First-principles data

DFT-r2SCAN run on Ag₂ZnGa₂ in Cmc2₁, No. 36 finished: real permittivity ε′ at 633 nm = -18, absorptive part ε2 of the complex permittivity for 633 nm light = 23
r²SCAN+rVV10 run on BaSrNiZn in R3m finished: real permittivity ε′ at 633 nm = -7.8, absorptive part ε2 of the complex permittivity for 633 nm light = 12
DFT-r2SCAN run on Ag₂In in Cmcm, No. 63 finished: real permittivity ε′ at 633 nm = -9.5, absorptive part ε2 of the complex permittivity for 633 nm light = 16
DFT-r2SCAN run on ZnGa₅Bi in P4/mmm, No. 123 finished: real permittivity ε′ at 633 nm = -45, absorptive part ε2 of the complex permittivity for 633 nm light = 23